Task: estimate the r2SCAN + spin-orbit coupling result for electron carriers in barite-type barium chromate (remark: The electrons are so heavy that they may hop rather than move in bands, which the calculation assumes).
Answer: absolute Seebeck coefficient S(T = 300 K) at doping level N = 1e+18 cm⁻³ -798 uV/K, absolute Seebeck coefficient S(T = 300 K) at doping level N = 1e+19 cm⁻³ -599 uV/K, absolute Seebeck coefficient S(T = 300 K) at doping level N = 1e+20 cm⁻³ -402 uV/K and absolute Seebeck coefficient S(T = 300 K) at doping level N = 1e+21 cm⁻³ -211 uV/K

Task: estimate the r2SCAN + spin-orbit coupling result for electron carriers in YWB<sub>4</sub> in Pbam (remark: The undoped crystal's own electrons and holes change the coefficient by 10 μV/K or more up to 10¹⁸ per cm³ at 300 K, up to 10¹⁹ at 600 K and up to 10²⁰ at 900 K, and the second set's often at heavier doping and lower temperature too. Those values hang on the gap, and on giving electrons and holes the same relaxation time. r2SCAN usually makes a gap too narrow. HSE06 gives these bands a gap of 0.44 eV).
Answer: absolute Seebeck coefficient S(T = 300 K) at doping level N = 1e+18 cm⁻³ -536 uV/K, absolute Seebeck coefficient S(T = 300 K) at doping level N = 1e+19 cm⁻³ -391 uV/K, absolute Seebeck coefficient S(T = 300 K) at doping level N = 1e+20 cm⁻³ -207 uV/K and absolute Seebeck coefficient S(T = 300 K) at doping level N = 1e+21 cm⁻³ -65 uV/K

Q: What does HSE06 + spin-orbit coupling give for electron carriers in sodium tetrachlorogallate (NaGaCl<sub>4</sub>) in P2<sub>1</sub>2<sub>1</sub>2<sub>1</sub>?
A: The absolute Seebeck coefficient S(T = 300 K) at doping level N = 1e+18 cm⁻³ is -408 uV/K, the absolute Seebeck coefficient S(T = 300 K) at doping level N = 1e+19 cm⁻³ is -217 uV/K and the absolute Seebeck coefficient S(T = 300 K) at doping level N = 1e+20 cm⁻³ is -70 uV/K.

Task: estimate the HSE06 + spin-orbit coupling result for electrons in LaAlWO6 in P312.
Answer: absolute Seebeck coefficient S(T = 300 K) at doping level N = 1e+18 cm⁻³ -528 uV/K, absolute Seebeck coefficient S(T = 300 K) at doping level N = 1e+19 cm⁻³ -332 uV/K, absolute Seebeck coefficient S(T = 300 K) at doping level N = 1e+20 cm⁻³ -152 uV/K and absolute Seebeck coefficient S(T = 300 K) at doping level N = 1e+21 cm⁻³ -43 uV/K

Q: What does hybrid DFT (HSE06) give for electron carriers in HoBi<sub>2</sub>O<sub>4</sub>Cl in P4/mmm?
A: The absolute Seebeck coefficient S(T = 300 K) at doping level N = 1e+18 cm⁻³ is -335 uV/K, the absolute Seebeck coefficient S(T = 300 K) at doping level N = 1e+19 cm⁻³ is -153 uV/K and the absolute Seebeck coefficient S(T = 300 K) at doping level N = 1e+20 cm⁻³ is -42 uV/K.

Task: estimate the r2SCAN + spin-orbit coupling result for electron carriers in LaAgTeS in R-3m.
Answer: absolute Seebeck coefficient S(T = 300 K) at doping level N = 1e+18 cm⁻³ -599 uV/K, absolute Seebeck coefficient S(T = 300 K) at doping level N = 1e+19 cm⁻³ -401 uV/K, absolute Seebeck coefficient S(T = 300 K) at doping level N = 1e+20 cm⁻³ -204 uV/K and absolute Seebeck coefficient S(T = 300 K) at doping level N = 1e+21 cm⁻³ -51 uV/K

Q: What does HSE06 + spin-orbit coupling give for electron carriers in BaNbO<sub>3</sub> in P6<sub>3</sub>/mmc?
A: The absolute Seebeck coefficient S(T = 300 K) at doping level N = 1e+18 cm⁻³ is -530 uV/K, the absolute Seebeck coefficient S(T = 300 K) at doping level N = 1e+19 cm⁻³ is -336 uV/K, the absolute Seebeck coefficient S(T = 300 K) at doping level N = 1e+20 cm⁻³ is -171 uV/K and the absolute Seebeck coefficient S(T = 300 K) at doping level N = 1e+21 cm⁻³ is -50 uV/K.

Q: What does HSE06 + spin-orbit coupling give for free holes in Hg<sub>3</sub>AsS<sub>4</sub>Cl in P6<sub>3</sub>mc?
A: The absolute Seebeck coefficient S(T = 300 K) at doping level N = 1e+18 cm⁻³ is 664 uV/K, the absolute Seebeck coefficient S(T = 300 K) at doping level N = 1e+19 cm⁻³ is 466 uV/K and the absolute Seebeck coefficient S(T = 300 K) at doping level N = 1e+20 cm⁻³ is 267 uV/K.

Task: estimate the r2SCAN + spin-orbit coupling result for electrons in Sb2TeS5 in Cmcm (remark: The undoped crystal's own electrons and holes change the coefficient by 10 μV/K or more up to 10¹⁸ per cm³ at 600 K and up to 10¹⁹ at 900 K, and the second set's often at heavier doping and lower temperature too. Those values hang on the gap, and on giving electrons and holes the same relaxation time. r2SCAN usually makes a gap too narrow).
Answer: absolute Seebeck coefficient S(T = 300 K) at doping level N = 1e+18 cm⁻³ -453 uV/K, absolute Seebeck coefficient S(T = 300 K) at doping level N = 1e+19 cm⁻³ -259 uV/K, absolute Seebeck coefficient S(T = 300 K) at doping level N = 1e+20 cm⁻³ -90 uV/K and absolute Seebeck coefficient S(T = 300 K) at doping level N = 1e+21 cm⁻³ -6 uV/K

Task: estimate the r2SCAN + spin-orbit coupling result for electron carriers in FePTe in P2<sub>1</sub>/c (remark: The undoped crystal's own electrons and holes change the coefficient by 10 μV/K or more up to 10¹⁹ per cm³ at 900 K, and the second set's often at heavier doping and lower temperature too. Those values hang on the gap, and on giving electrons and holes the same relaxation time. r2SCAN usually makes a gap too narrow).
Answer: absolute Seebeck coefficient S(T = 300 K) at doping level N = 1e+18 cm⁻³ -718 uV/K, absolute Seebeck coefficient S(T = 300 K) at doping level N = 1e+19 cm⁻³ -521 uV/K, absolute Seebeck coefficient S(T = 300 K) at doping level N = 1e+20 cm⁻³ -334 uV/K and absolute Seebeck coefficient S(T = 300 K) at doping level N = 1e+21 cm⁻³ -173 uV/K

Q: What does HSE06 + spin-orbit coupling give for free holes in sodium sulphate (Na<sub>2</sub>SO<sub>4</sub>) in Cmcm?
A: The absolute Seebeck coefficient S(T = 300 K) at doping level N = 1e+18 cm⁻³ is 653 uV/K, the absolute Seebeck coefficient S(T = 300 K) at doping level N = 1e+19 cm⁻³ is 455 uV/K, the absolute Seebeck coefficient S(T = 300 K) at doping level N = 1e+20 cm⁻³ is 262 uV/K and the absolute Seebeck coefficient S(T = 300 K) at doping level N = 1e+21 cm⁻³ is 102 uV/K.

Task: estimate the r2SCAN + spin-orbit coupling result for free holes in Rb<sub>2</sub>TeSe<sub>4</sub> in C2/m (remark: The undoped crystal's own electrons and holes change the coefficient by 10 μV/K or more up to 10¹⁸ per cm³ at 900 K, and the second set's often at heavier doping and lower temperature too. Those values hang on the gap, and on giving electrons and holes the same relaxation time. r2SCAN usually makes a gap too narrow. HSE06 gives these bands a gap of 1.62 eV).
Answer: absolute Seebeck coefficient S(T = 300 K) at doping level N = 1e+18 cm⁻³ 577 uV/K, absolute Seebeck coefficient S(T = 300 K) at doping level N = 1e+19 cm⁻³ 384 uV/K, absolute Seebeck coefficient S(T = 300 K) at doping level N = 1e+20 cm⁻³ 214 uV/K and absolute Seebeck coefficient S(T = 300 K) at doping level N = 1e+21 cm⁻³ 81 uV/K

Q: What does r2SCAN + spin-orbit coupling give for electron carriers in BaGaGeH in P3m1 (remark: The undoped crystal's own electrons and holes change the coefficient by 10 μV/K or more up to 10¹⁸ per cm³ at 900 K, and the second set's often at heavier doping and lower temperature too. Those values hang on the gap, and on giving electrons and holes the same relaxation time. r2SCAN usually makes a gap too narrow. HSE06 gives these bands a gap of 0.81 eV)?
A: The absolute Seebeck coefficient S(T = 300 K) at doping level N = 1e+18 cm⁻³ is -175 uV/K, the absolute Seebeck coefficient S(T = 300 K) at doping level N = 1e+19 cm⁻³ is -92 uV/K and the absolute Seebeck coefficient S(T = 300 K) at doping level N = 1e+20 cm⁻³ is -98 uV/K.

Q: What does HSE06 + spin-orbit coupling give for free holes in Na<sub>2</sub>SiO<sub>2</sub>(OH)<sub>2</sub>·4H<sub>2</sub>O in P-1 (remark: The holes are so heavy that they may hop rather than move in bands, which the calculation assumes)?
A: The absolute Seebeck coefficient S(T = 300 K) at doping level N = 1e+18 cm⁻³ is 780 uV/K, the absolute Seebeck coefficient S(T = 300 K) at doping level N = 1e+19 cm⁻³ is 581 uV/K, the absolute Seebeck coefficient S(T = 300 K) at doping level N = 1e+20 cm⁻³ is 383 uV/K and the absolute Seebeck coefficient S(T = 300 K) at doping level N = 1e+21 cm⁻³ is 182 uV/K.

Task: estimate the r2SCAN + spin-orbit coupling result for electron carriers in Sn(AsO<sub>4</sub>)F in Pnma.
Answer: absolute Seebeck coefficient S(T = 300 K) at doping level N = 1e+18 cm⁻³ -370 uV/K, absolute Seebeck coefficient S(T = 300 K) at doping level N = 1e+19 cm⁻³ -183 uV/K and absolute Seebeck coefficient S(T = 300 K) at doping level N = 1e+20 cm⁻³ -54 uV/K

Q: What does HSE06 + spin-orbit coupling give for electron carriers in rock-salt tin(II) telluride in Fm-3m?
A: The absolute Seebeck coefficient S(T = 300 K) at doping level N = 1e+18 cm⁻³ is -119 uV/K, the absolute Seebeck coefficient S(T = 300 K) at doping level N = 1e+19 cm⁻³ is -182 uV/K, the absolute Seebeck coefficient S(T = 300 K) at doping level N = 1e+20 cm⁻³ is -101 uV/K and the absolute Seebeck coefficient S(T = 300 K) at doping level N = 1e+21 cm⁻³ is -52 uV/K.